Computed values

Within r²SCAN, MgPd₁₄Bi intermetallic [P4/mmm, No. 123] is found to have an energy above hull (E_hull) of 21 meV per atom, an atomization energy per atom of 4.02 eV atom⁻¹, a DOS at the Fermi level of 1.10 per eV per atom, a Sommerfeld constant without mass enhancement of 41.4 mJ/(mol K²), a density ρ of 11.53 g/cc and a formation energy with SOC of -0.171 eV atom⁻¹.

Within r²SCAN, gold tin germanide (Au₄SnGe) [P1̄, No. 2] is found to have an energy above hull (E_hull) of 101 meV per atom, an atomization energy per atom of 3.41 eV atom⁻¹, a DOS at the Fermi level of 0.31 per eV per atom, a Sommerfeld constant without mass enhancement of 4.32 mJ/(mol K²), a density ρ of 13.43 g/cc and a formation energy with SOC of 0.066 eV atom⁻¹.

Pd₅Cu₂Ga intermetallic [Pbam, No. 55] was studied in r²SCAN, where its energy above hull (E_hull) equals 5 meV per atom, its atomization energy per atom equals 4.22 eV atom⁻¹, its DOS at the Fermi level equals 0.25 per eV per atom, its Sommerfeld constant without mass enhancement equals 4.80 mJ/(mol K²) and its density ρ equals 10.85 g/cc.

Within r²SCAN, Nb₂Mn₃Ir intermetallic [P6₃/mmc, No. 194] is found to have an energy above hull (E_hull) of 5 meV per atom, an atomization energy per atom of 5.24 eV atom⁻¹, a DOS at the Fermi level of 0.64 per eV per atom, a Sommerfeld constant without mass enhancement of 9.06 mJ/(mol K²), a density ρ of 10.1 g/cc and a formation energy with SOC of -0.298 eV atom⁻¹.

Sr₂Mg₄InSn₃ intermetallic [P4̄m2, No. 115] was studied in r²SCAN, where its energy above hull (E_hull) equals 23 meV per atom, its atomization energy per atom equals 2.74 eV atom⁻¹, its DOS at the Fermi level equals 0.22 per eV per atom, its Sommerfeld constant without mass enhancement equals 5.1 mJ/(mol K²), its density ρ equals 4.44 g/cc and its formation energy with SOC equals -0.482 eV atom⁻¹.

calcium scandium iridium oxide (Ca₂ScIrO₆) [C2/m, No. 12] was studied in r²SCAN, where its energy above hull (E_hull) equals 21 meV per atom, its atomization energy per atom equals 5.85 eV atom⁻¹, its DOS at the Fermi level equals 0.28 per eV per atom, its Sommerfeld constant without mass enhancement equals 6.5 mJ/(mol K²), its density ρ equals 5.73 g/cc and its formation energy with SOC equals -2.632 eV atom⁻¹.

Within r²SCAN, magnesium rhodium arsenide (Mg₂Rh₁₂As₇) [P6̄, No. 174] is found to have an energy above hull (E_hull) of 42 meV per atom, an atomization energy per atom of 4.78 eV atom⁻¹, a DOS at the Fermi level of 0.47 per eV per atom, a Sommerfeld constant without mass enhancement of 23.3 mJ/(mol K²) and a density ρ of 9.35 g/cc.

zirconium cobalt carbide (Zr₃CoC) [Cmcm, No. 63] was studied in r²SCAN, where its energy above hull (E_hull) equals 70 meV per atom, its atomization energy per atom equals 6.38 eV atom⁻¹, its DOS at the Fermi level equals 0.68 per eV per atom, its Sommerfeld constant without mass enhancement equals 8.05 mJ/(mol K²) and its density ρ equals 6.84 g/cc.

Y₆PtTe₃Se₂ [C2/m, No. 12] was studied in r2SCAN+rVV10, where its energy above hull (E_hull) equals 27 meV per atom, its atomization energy per atom equals 5.47 eV atom⁻¹, its DOS at the Fermi level equals 0.45 per eV per atom, its Sommerfeld constant without mass enhancement equals 12.7 mJ/(mol K²), its density ρ equals 6.57 g/cc and its formation energy with SOC equals -1.706 eV atom⁻¹.

Within r²SCAN, CrRu intermetallic [Cmmm, No. 65] is found to have an energy above hull (E_hull) of 136 meV per atom, an atomization energy per atom of 4.76 eV atom⁻¹, a DOS at the Fermi level of 0.75 per eV per atom, a Sommerfeld constant without mass enhancement of 3.52 mJ/(mol K²) and a density ρ of 9.78 g/cc.

mercury palladium platinum oxide (HgPd₂PtO₆) [Cmmm, No. 65] was studied in r²SCAN, where its energy above hull (E_hull) equals 35 meV per atom, its atomization energy per atom equals 3.70 eV atom⁻¹, its DOS at the Fermi level equals 0.15 per eV per atom, its Sommerfeld constant without mass enhancement equals 3.6 mJ/(mol K²), its density ρ equals 9.95 g/cc and its formation energy with SOC equals -0.561 eV atom⁻¹.

Within r²SCAN, V₄MoRu₃ intermetallic [Pmmm, No. 47] is found to have an energy above hull (E_hull) of 8 meV per atom, an atomization energy per atom of 5.71 eV atom⁻¹, a DOS at the Fermi level of 0.90 per eV per atom, a Sommerfeld constant without mass enhancement of 17.04 mJ/(mol K²) and a density ρ of 9.21 g/cc.

lanthanum gallium phosphide (La₂GaP) [Cmcm, No. 63] was studied in r2SCAN+rVV10, where its energy above hull (E_hull) equals 15 meV per atom, its atomization energy per atom equals 5.00 eV atom⁻¹, its DOS at the Fermi level equals 0.57 per eV per atom, its Sommerfeld constant without mass enhancement equals 5.40 mJ/(mol K²) and its density ρ equals 5.55 g/cc.

Co₈Sn intermetallic [I4/mmm, No. 139] was studied in r²SCAN, where its energy above hull (E_hull) equals 96 meV per atom, its atomization energy per atom equals 4.47 eV atom⁻¹, its DOS at the Fermi level equals 0.53 per eV per atom, its Sommerfeld constant without mass enhancement equals 11.25 mJ/(mol K²), its density ρ equals 9.19 g/cc and its formation energy with SOC equals 0.096 eV atom⁻¹.

Within r²SCAN, YCuZn₂ intermetallic [Cmcm, No. 63] is found to have an energy above hull (E_hull) of 24 meV per atom, an atomization energy per atom of 3.09 eV atom⁻¹, a DOS at the Fermi level of 0.48 per eV per atom, a Sommerfeld constant without mass enhancement of 4.52 mJ/(mol K²) and a density ρ of 6.82 g/cc.

In experiments on LaRhSb (Pnma), the Sommerfeld coefficient is 7.71 mJ/(mol K²). Within r2SCAN+rVV10, lanthanum rhodium antimonide (LaRhSb) [P6₃/mmc, No. 194] is found to have an energy above hull (E_hull) of 42 meV per atom, an atomization energy per atom of 5.35 eV atom⁻¹, a DOS at the Fermi level of 1.13 per eV per atom, a Sommerfeld constant without mass enhancement of 7.98 mJ/(mol K²), a density ρ of 8.12 g/cc and a formation energy with SOC of -1.062 eV atom⁻¹.

Within r²SCAN, Fe14AlSi [P4/mmm] is found to have an energy above hull (E_hull) of 11 meV per atom, an atomization energy per atom of 4.70 eV atom⁻¹, a DOS at the Fermi level of 0.53 per eV per atom, a Sommerfeld constant without mass enhancement of 20.0 mJ/(mol K²) and a density ρ of 7.41 g/cc.

Ba₂Au₇Al₁₂ intermetallic [P6̄, No. 174] was studied in r²SCAN, where its energy above hull (E_hull) equals 67 meV per atom, its atomization energy per atom equals 3.88 eV atom⁻¹, its DOS at the Fermi level equals 0.32 per eV per atom, its Sommerfeld constant without mass enhancement equals 15.5 mJ/(mol K²), its density ρ equals 8.14 g/cc and its formation energy with SOC equals -0.523 eV atom⁻¹.

La7Rh5In6Ge3 [P-6] was studied in r²SCAN, where its energy above hull (E_hull) equals 3 meV per atom, its atomization energy per atom equals 4.70 eV atom⁻¹, its DOS at the Fermi level equals 0.73 per eV per atom, its Sommerfeld constant without mass enhancement equals 36.1 mJ/(mol K²) and its density ρ equals 7.82 g/cc.

AgSbTe [C2/m] was studied in r2SCAN+rVV10, where its energy above hull (E_hull) equals 82 meV per atom, its atomization energy per atom equals 2.82 eV atom⁻¹, its DOS at the Fermi level equals 0.33 per eV per atom, its Sommerfeld constant without mass enhancement equals 2.34 mJ/(mol K²), its density ρ equals 7.43 g/cc and its formation energy with SOC equals 0.009 eV atom⁻¹.

Within r²SCAN, nickel antimonide (Ni₅Sb) [Cmmm, No. 65] is found to have an energy above hull (E_hull) of 61 meV per atom, an atomization energy per atom of 4.33 eV atom⁻¹, a DOS at the Fermi level of 1.16 per eV per atom, a Sommerfeld constant without mass enhancement of 16.38 mJ/(mol K²), a density ρ of 9.67 g/cc and a formation energy with SOC of -0.022 eV atom⁻¹.

Ag₂Au₄In₃ intermetallic [C2/m, No. 12] was studied in r²SCAN, where its energy above hull (E_hull) equals 55 meV per atom, its atomization energy per atom equals 3.11 eV atom⁻¹, its DOS at the Fermi level equals 0.27 per eV per atom, its Sommerfeld constant without mass enhancement equals 5.67 mJ/(mol K²), its density ρ equals 12.44 g/cc and its formation energy with SOC equals -0.157 eV atom⁻¹.

Within r2SCAN+rVV10, BaCaPdGa intermetallic [R3m, No. 160] is found to have an energy above hull (E_hull) of 93 meV per atom, an atomization energy per atom of 3.51 eV atom⁻¹, a DOS at the Fermi level of 0.78 per eV per atom, a Sommerfeld constant without mass enhancement of 7.40 mJ/(mol K²) and a density ρ of 4.46 g/cc.

W2Co5Rh [Amm2] was studied in r²SCAN, where its energy above hull (E_hull) equals 96 meV per atom, its atomization energy per atom equals 5.58 eV atom⁻¹, its DOS at the Fermi level equals 0.58 per eV per atom, its Sommerfeld constant without mass enhancement equals 10.96 mJ/(mol K²), its density ρ equals 13.21 g/cc and its formation energy with SOC equals 0.053 eV atom⁻¹.

Within r²SCAN, ScPt₅ intermetallic [P6̄2m, No. 189] is found to have an energy above hull (E_hull) of 95 meV per atom, an atomization energy per atom of 6.07 eV atom⁻¹, a DOS at the Fermi level of 0.89 per eV per atom, a Sommerfeld constant without mass enhancement of 12.54 mJ/(mol K²), a density ρ of 17.87 g/cc and a formation energy with SOC of -0.639 eV atom⁻¹.

Within r²SCAN, Rh6PdPt5 [Immm] is found to have an energy above hull (E_hull) of 29 meV per atom, an atomization energy per atom of 5.43 eV atom⁻¹, a DOS at the Fermi level of 1.64 per eV per atom, a Sommerfeld constant without mass enhancement of 46.3 mJ/(mol K²), a density ρ of 16.25 g/cc and a formation energy with SOC of -0.011 eV atom⁻¹.

Within r2SCAN+rVV10, La₄Sb₂O [P2₁/m, No. 11] is found to have an energy above hull (E_hull) of 102 meV per atom, an atomization energy per atom of 5.34 eV atom⁻¹, a DOS at the Fermi level of 0.59 per eV per atom, a Sommerfeld constant without mass enhancement of 9.80 mJ/(mol K²), a density ρ of 6.41 g/cc and a formation energy with SOC of -1.723 eV atom⁻¹.

Within r²SCAN, AcPaNi2Si2 [P-3m1] is found to have an energy above hull (E_hull) of 8 meV per atom, an atomization energy per atom of 5.46 eV atom⁻¹, a DOS at the Fermi level of 0.31 per eV per atom, a Sommerfeld constant without mass enhancement of 4.38 mJ/(mol K²), a density ρ of 8.83 g/cc and a formation energy with SOC of -0.724 eV atom⁻¹.

Within r²SCAN, U2Fe12P7 [P-6] is found to have an energy above hull (E_hull) of 13 meV per atom, an atomization energy per atom of 4.80 eV atom⁻¹, a DOS at the Fermi level of 0.33 per eV per atom, a Sommerfeld constant without mass enhancement of 16.4 mJ/(mol K²), a density ρ of 8.89 g/cc and a formation energy with SOC of -0.501 eV atom⁻¹.

Within r²SCAN, CaMgTl2 [Fm-3m] is found to have an energy above hull (E_hull) of 0.0 meV per atom, an atomization energy per atom of 2.32 eV atom⁻¹, a DOS at the Fermi level of 0.22 per eV per atom, a Sommerfeld constant without mass enhancement of 2.08 mJ/(mol K²), a density ρ of 7.57 g/cc and a formation energy with SOC of -0.369 eV atom⁻¹.

Within r²SCAN, yttrium palladium phosphide (YPdP) [P2₁/m, No. 11] is found to have an energy above hull (E_hull) of 18 meV per atom, an atomization energy per atom of 5.24 eV atom⁻¹, a DOS at the Fermi level of 0.11 per eV per atom, a Sommerfeld constant without mass enhancement of 0.81 mJ/(mol K²) and a density ρ of 6.99 g/cc.

Experiment gives ThS (Fm-3m) a cohesive energy of 6.55 eV per atom (heat of atomization), a Sommerfeld coefficient of 3.7 mJ/(mol K²) (fit below 4.2 K, corrected to stoichiometric ThS, isoperibol calorimetry), a density of 9.56 g/cm³ (NaCl type, X-ray density, X-ray diffraction) and a formation enthalpy of -94.5 kcal/mol (single crystal, 298 K). NaCl-type thorium monosulfide (ThS) was studied in r²SCAN, where its energy above hull (E_hull) equals 0.0 meV per atom, its atomization energy per atom equals 6.49 eV atom⁻¹, its DOS at the Fermi level equals 0.63 per eV per atom, its Sommerfeld constant without mass enhancement equals 2.96 mJ/(mol K²), its density ρ equals 9.36 g/cc and its formation energy with SOC equals -2.026 eV atom⁻¹.